First-principles data

At the r²SCAN level, BaSrRh2Co2Sn4 in Imma shows a formation energy from the elements of -0.35 eV atom⁻¹. According to LDA, C16H4F6P2O2 in P-1 (remark: doubtful: it includes the strain energy of another functional's geometry) has a formation energy from the elements of -0.42 eV atom⁻¹. According to r²SCAN, Ba1 Hf1 O4 Sr1 in I4mm has a formation energy from the elements of -3.42 eV atom⁻¹. According to r²SCAN, Ba2LuAuO4 in P4/mmm has a formation energy from the elements of -2.69 eV atom⁻¹.